| Compound | Symmetry | Theory | Cell volume (32 atoms) [Å³] |
|---|---|---|---|
| KLiYCl5 | C2/c | r2SCAN+rVV10 | 893.8 |